DFT results

## Cr2NiO6Ti (R3, rhombohedral), T = 600 K
r2SCAN+U results
third- to second-order force ratio F_3/F_2 in percent at classical thermal displacements: 20
percent of heat-carrying phonon scattering due to four-phonon processes: 6
wave-like tunneling share of κ_L in percent: 6

## FSSm (P4/nmm, tetragonal), T = 600 K
r²SCAN results
third- to second-order force ratio F_3/F_2 in percent at classical thermal displacements: 20
percent of heat-carrying phonon scattering due to four-phonon processes: 10
wave-like tunneling share of κ_L in percent: 9